Simulation summary

r2SCAN+rVV10 predicts that rock-salt protactinium nitride (100)/α-Pt₂Si(101), coincidence cell 2 has a work of separation per unit area of 2.94 J/m^2, a shortest nearest-neighbour distance across the interface of 2.78 Å and a contact potential difference Φ(film) − Φ(substrate) of -2.12 eV.
r2SCAN meta-GGA gives Fe13 Si3 in #221 a V/N of 11.3 A^3/atom.
r2SCAN meta-GGA gives Al2 Np1 in #227 a reflectance at 450 nm of 56 %, a reflectance at 550 nm of 57 %, a reflectance at 633 nm of 59 % and a reflectance at 650 nm of 60 %.
r2SCAN+rVV10 predicts that C15H11NO4S in P-1 has an enthalpy of formation of -0.21 eV/atom.
r2SCAN meta-GGA gives Au2 In1 Mg3 in #123 a phonon contribution to the basal-plane electrical resistivity at 300 K of 7.223 μΩ·cm, a phonon-limited resistivity along the c axis at 300 K of 9.100 μΩ·cm, an e-ph coupling constant of 0.457 and a mean free path le of conduction electrons at 300 K of 12.97 nm.
r2SCAN+rVV10 with HSE06 band edges predicts that monoclinic Y₂MoO₆(010) covered by tetragonal calcium molybdate (001) has a valence band offset (film relative to the substrate) of -0.850 eV and a conduction band offset (film relative to the substrate) of 0.638 eV.
r2SCAN+rVV10 predicts that Ta1 Te4 in #124 has a density of states at the Fermi energy including spin-orbit interaction of 0.29 per eV per atom.
r2SCAN meta-GGA gives Ta3Re3O in Fd-3m a B0 of 294 GPa.
r2SCAN meta-GGA predicts that Fe2NiAu in P4/mmm has an unscreened plasma energy of the conduction electrons of 6.80 eV, a lowest bare plasma energy over all polarisations of 6.66 eV, a localised surface plasmon Q factor (−ε1/ε2) for 633 nm light of 0.41, a solar absorptivity of the opaque material of 33 %, a visible light transmittance of a 10 nm film of 24 % and a bandwidth of hyperbolic dispersion of 0.00 eV.
r2SCAN with HSE06 band edges predicts that the dihafnium silicide/silicon(111) interface, with C segregated at the interface (remark: this method failed its lab check) has an electron injection barrier of 0.55 eV and a hole injection barrier of 0.57 eV.
r2SCAN+rVV10 with HSE06 band edges predicts that Fm-3m BaTe(100) on Pnma GeSe(001) has a valence band offset (film relative to the substrate) of -0.214 eV and a conduction band offset (film relative to the substrate) of 0.498 eV.
DFT (PBEsol) predicts that B3 Ba6 S12 Sb1 in #14 has an enthalpy of formation of -1.45 eV/atom.
r2SCAN+rVV10 gives K3DyY2Se6 in C2/m a hole mass along the a-axis of 0.51 m_e, a hole effective mass along [010] of 0.51 m_e and a hole effective mass perpendicular to the ab plane of 3.0 m_e.
r2SCAN meta-GGA gives Ag2 Be1 O4 Ti1 in #121 a lowest q = 0 optical phonon frequency ν_opt (minus sign if imaginary) of 16.98 1/cm, a mean electronic dielectric constant ε∞ of 4.858 and a mean long-wavelength refractive index of 2.204.
DFT-LDA gives a sheet of Sb2SSeTe in C2/m (1 layer) a cleavage energy of 0.24 J/m^2.
HISS gives the (001) face of S1 Sn1 in #19 (19.4 Å slab) a surface electron affinity (EA) of 3.56 eV. Experimentally, S1 Sn1 (Pnma) has a surface electron affinity of 3.65 eV (single crystal, 300 K, XPS and IPES).